Calculated properties

* hexagonal ZnRhBa2 (space group P63/mmc): r2SCAN+rVV10 mean Bader basin volume V_Bader of Ba 42.4 Å³, mean Bader basin volume V_Bader of Rh 30.4 Å³, mean Bader basin volume V_Bader of Zn 20.6 Å³
* K2NaI3 (space group Immm): r2SCAN+rVV10 mean Bader basin volume V_Bader of K 22.3 Å³, mean Bader basin volume V_Bader of Na 11.0 Å³, mean Bader basin volume V_Bader of I 60.6 Å³